Calculated properties

At the DFT-HSE06 level, Pt4AgPdGe2 in Cm shows a V/N of 15.5 Å^3/atom.

At the r²SCAN+rVV10 level, Ge31Sb16Se53 glass (remark: a learned potential made the glass) shows a clamped-ion relative permittivity of 11.2 and a static dielectric constant (electronic + ionic) of 27.2.

At the DFT-PBEsol level, K6Cd3O in C2/m shows a V/N of 37.5 Å^3/atom.

At the DFT-r2SCAN level, SrMg10Pd2 in Fmmm shows a modulus of the palladium nuclear quadrupole coupling e²Qq/h of 131 MHz and a highest Pd NQR frequency of 38.2 MHz.

At the DFT-r2SCAN level, the (150) Pt2CuB surface in Cmcm shows a specific surface energy of 1.48 J m-2.

At the r²SCAN+rVV10 with HSE06 band edges level, Fm-3m SnF3(100) on Pnnm RuSb2(010) shows a valence-band edge of SnF3 above that of RuSb2 of -1.85 eV and a conduction-band edge of SnF3 above that of RuSb2 of 1.60 eV.

At the DFT-r2SCAN level, ScCuMnGe2 in I-4m2 (on the lattice of YCuMnGe2) shows a minimum optical phonon frequency ω_min at the Γ point (imaginary modes negative) of 75.35 cm^-1.

According to DFT-r2SCAN, YInGaAlSb4 in Pm has a minimum optical phonon frequency ω_min at the Γ point (imaginary modes negative) of 22.57 cm^-1.

According to DFT-r2SCAN, WFeB4 in P-6m2 has a mean Bader charge on tungsten atoms of 0.98 e, a mean Bader charge on iron atoms of 0.50 e and a mean Bader charge on boron atoms of -0.37 e.

At the DFT-r2SCAN level, BaMg2Tl2 in I4/mmm shows a V/N of 30.2 Å^3/atom.

At the r²SCAN+rVV10 level, the (011) Ba2P2S6 surface in P2_1/c (terminated by BaS over S) shows a surface relaxation Δz of the outer S atoms (relative to the slab center, outward positive) of -0.12 angstrom and a surface relaxation Δz of the outer Ba atoms (relative to the slab center, outward positive) of -0.73 angstrom.

At the r²SCAN+rVV10 level, C12H6N4O2S in P-1 shows a m_e* of 2.90 m0.